crystal  space group  theory  remark  result
monoclinic AsPSc2Se8  C2  SevenNet-0+D3(BJ) (machine-learned potential)  -  unit cell volume 576.1 Å³; number of atoms in the cell 24; volume per atom 24.00 Å³
tetragonal AlCuS2  P-4m2  AM05  -  unit cell volume (Z = 1) 73.51 Å³
LaMgBeH7  P41  r2SCAN  -  unit cell volume 363.2 Å³; number of formula units Z 4
monoclinic Mo2S3Se  Cm  rev-vdW-DF2  -  unit cell volume 221.3 Å³; number of formula units Z 2
tetragonal GeO4Pt  I4_1md  TM  -  unit cell volume 246.6 Å³; number of formula units Z 4; volume per atom 10.28 Å³
cubic LaMgZn2  Fm-3m  r2SCAN  -  unit cell volume (Z = 4) 352.3 Å³
Pb2Sn2Se2TeS  Cm  MACE-MPA-0 (machine-learned potential)  -  unit cell volume 478.0 Å³; number of atoms in the cell 16
LiPt2AlO6  C2/m  r²SCAN+rVV10  -  unit cell volume (Z = 2) 221.0 Å³
CsLiHgTe2  Cmme  rev-vdW-DF2  -  unit cell volume (20 atoms) 728.0 Å³
triclinic C11H16Cl2HgN4  P-1  r²SCAN+rVV10  -  unit cell volume (Z = 2) 688.2 Å³; volume per atom 10.12 Å³
tetragonal Li4O4W  I4/m  PBEsol  -  unit cell volume 185.9 Å³; number of atoms in the cell 18; volume per atom 10.33 Å³
monoclinic BiNaO2  P2_1/m  MACE-MPA-0 (machine-learned potential)  -  unit cell volume 158.4 Å³; number of atoms in the cell 8
tetragonal Ca2CoNZn  P4/mmm  r2SCAN  -  unit cell volume (Z = 1) 89.65 Å³
rhombohedral AcKTe2  R-3m  r2SCAN  -  unit cell volume (hexagonal axes) 501.0 Å³; number of formula units Z 3
orthorhombic AuCa  Cmcm  r2SCAN  -  unit cell volume 201.7 Å³; number of atoms in the cell 8
tetragonal Br3GeK  I4/mcm  r²SCAN+rVV10  -  unit cell volume (Z = 4) 625.0 Å³; volume per atom 31.25 Å³
hexagonal MgPt3  P6_3/mmc  r2SCAN  -  unit cell volume (Z = 4) 244.0 Å³; volume per atom 15.25 Å³
orthorhombic CrMoO4  Cmm2  r2SCAN  -  unit cell volume (24 atoms) 249.1 Å³
AuSn3  Pm-3m  r2SCAN  -  unit cell volume (Z = 1) 97.20 Å³; volume per atom 24.30 Å³
RbLuSe2  P63/mmc  r2SCAN  -  unit cell volume 237.8 Å³; number of formula units Z 2; volume per atom 29.73 Å³
tetragonal BeGeHgTe4  I-4  WC  -  unit cell volume 409.6 Å³; number of formula units Z 2; volume per atom 29.25 Å³
C11b Ni2Ta  -  PBEsol  -  unit cell volume 76.62 Å³; number of atoms in the cell 6
Hg4TeSO8  P2  MACE-MPA-0+D3(BJ) (machine-learned potential)  -  unit cell volume (14 atoms) 263.0 Å³; volume per atom 18.79 Å³
cubic Br3ClLi4  Pm-3m  r2SCAN  -  unit cell volume 158.3 Å³; number of formula units Z 1
Ca6Sn2NF  Fm-3m  PBEsol  -  unit cell volume 911.3 Å³; number of formula units Z 4
Eu2Ag2Al  Immm  BEEF-vdW  -  unit cell volume (Z = 2) 263.9 Å³
CrB-type BNi  -  r²SCAN+rVV10  -  unit cell volume 62.80 Å³; number of atoms in the cell 8
monoclinic ordered Sn0.5Si0.5O2  C2  PBE  -  unit cell volume 466.4 Å³; number of atoms in the cell 24
rhombohedral Br6CdGe  R-3  SevenNet-l3i5 (machine-learned potential)  -  unit cell volume (hexagonal axes, Z = 3) 713.7 Å³
monoclinic OsP4  P2_1/c  r2SCAN  -  unit cell volume 476.4 Å³; number of formula units Z 6
orthorhombic AgCuLa4Mg6  Fmm2  SevenNet-l3i5 (machine-learned potential)  doubtful: it relaxed to a cell whose proportions differ from the given one's by over 8%  unit cell volume 1309 Å³; number of atoms in the cell 48
tetragonal NbSn2  I4/mmm  r²SCAN+rVV10+SOC  -  unit cell volume (Z = 2) 123.0 Å³